In3AgPd2Mg3 [P-62m, hexagonal] by r²SCAN -> wavelength (dip in reflectance) 570 nm, reflectance (dip in reflectance) 58 %
PbPu3 [Pm-3m, cubic] by r²SCAN -> wavelength (dip in reflectance) 460 nm, reflectance (dip in reflectance) 50 %
Ti4CSb2N [P-3m1, trigonal] by r²SCAN -> wavelength (dip in reflectance) 400 nm, reflectance (dip in reflectance) 40 %
AlFe3Sc2 [P63/mmc, hexagonal] by r²SCAN -> wavelength (dip in reflectance) 570 nm, reflectance (dip in reflectance) 54 %
Zn23Zr6 [Fm-3m, cubic] by r²SCAN -> wavelength (dip in reflectance) 410 nm, reflectance (dip in reflectance) 48 %
MgAlSi [P4/nmm] by r²SCAN -> wavelength (dip in reflectance) 590 nm, reflectance (dip in reflectance) 30 %
Pt3PdBa2As4 [P-4m2, tetragonal] by r²SCAN -> wavelength (dip in reflectance) 480 nm, reflectance (dip in reflectance) 29 %
AgPdLaCa [F-43m, cubic] by r²SCAN -> wavelength (dip in reflectance) 450 nm, reflectance (dip in reflectance) 37 %
BaNi3As3 [Pm-3n] by r²SCAN -> wavelength (dip in reflectance) 390 nm, reflectance (dip in reflectance) 21 %
YCaTeSe [R3m, rhombohedral] by r2SCAN+rVV10 -> wavelength (dip in reflectance) 610 nm, reflectance (dip in reflectance) 10 %
Sr2Au5Al [I4mm] by r²SCAN -> wavelength (dip in reflectance) 690 nm, reflectance (dip in reflectance) 57 %
Ca3Ge2Si2 [C2/m, monoclinic] by r²SCAN -> wavelength (dip in reflectance) 560 nm, reflectance (dip in reflectance) 39 %
Sn2PdNiBa [I-4m2, tetragonal] by r²SCAN -> wavelength (dip in reflectance) 650 nm, reflectance (dip in reflectance) 40 %
Y6PTe3S2 [C2/m, monoclinic] by r2SCAN+rVV10 -> wavelength (dip in reflectance) 430 nm, reflectance (dip in reflectance) 22 %
MgTiPdZn [F-43m] by r²SCAN -> wavelength (dip in reflectance) 420 nm, reflectance (dip in reflectance) 35 %
RuBaAsF [P4/nmm, tetragonal] by r²SCAN -> wavelength (dip in reflectance) 480 nm, reflectance (dip in reflectance) 27 %
Sn4In4Mg3 [C2/m, monoclinic] by r²SCAN -> wavelength (dip in reflectance) 600 nm, reflectance (dip in reflectance) 77 %
SnPbFr [P4/nmm, tetragonal] by r²SCAN -> wavelength (dip in reflectance) 620 nm, reflectance (dip in reflectance) 31 %
GaInPt5 [P4/mmm, tetragonal] by r²SCAN -> wavelength (dip in reflectance) 620 nm, reflectance (dip in reflectance) 58 %
GaZr4C2Sb [P-6m2, hexagonal] by r²SCAN -> wavelength (dip in reflectance) 430 nm, reflectance (dip in reflectance) 39 %
TiHfGe [P-62m, hexagonal] by r²SCAN -> wavelength (dip in reflectance) 460 nm, reflectance (dip in reflectance) 38 %
Ag2CuMg [I-4m2, tetragonal] by r²SCAN -> wavelength (dip in reflectance) 470 nm, reflectance (dip in reflectance) 40 %
ZnRu2YLa [Imm2, orthorhombic] by r²SCAN -> wavelength (dip in reflectance) 570 nm, reflectance (dip in reflectance) 51 %
SnPd4Ba2As3 [P-4m2, tetragonal] by r²SCAN -> wavelength (dip in reflectance) 470 nm, reflectance (dip in reflectance) 22 %
AlMo4V5 [P4/mmm, tetragonal] by r²SCAN -> wavelength (dip in reflectance) 400 nm, reflectance (dip in reflectance) 54 %
Al4Zn3MgBa2 [P-4m2, tetragonal] by r²SCAN -> wavelength (dip in reflectance) 420 nm, reflectance (dip in reflectance) 54 %
GaIn3La2 [Pmm2, orthorhombic] by r²SCAN -> wavelength (dip in reflectance) 510 nm, reflectance (dip in reflectance) 42 %
Fe2MoV [P4/mmm, tetragonal] by r²SCAN -> wavelength (dip in reflectance) 530 nm, reflectance (dip in reflectance) 51 %
ZrHfSc2O [P4/mmm, tetragonal] by r²SCAN -> wavelength (dip in reflectance) 420 nm, reflectance (dip in reflectance) 50 %
AuTh2Si3 [P-6m2, hexagonal] by r²SCAN -> wavelength (dip in reflectance) 460 nm, reflectance (dip in reflectance) 50 %
La2Zn3InGa4 [P-4m2] by r²SCAN -> wavelength (dip in reflectance) 500 nm, reflectance (dip in reflectance) 56 %
Ir3Hf2Ca [P4/mmm, tetragonal] by r²SCAN -> wavelength (dip in reflectance) 480 nm, reflectance (dip in reflectance) 34 %